1. Ge2S5Sc2 in P-3m1: DFT (LDA) unit cell volume (Z = 1) 174.6 Å³
2. Ag3CuTe4Ti in I222: DFT-PBEsol unit cell volume 478.2 Å³, number of formula units Z 2
3. CsCu2Al3O6 in P21/m: DFT-r2SCAN unit cell volume 672.0 Å³, number of atoms in the cell 48
4. Ba3O9Sc2W in P-3m1: DFT-HSE06 unit cell volume 208.8 Å³, number of atoms in the cell 15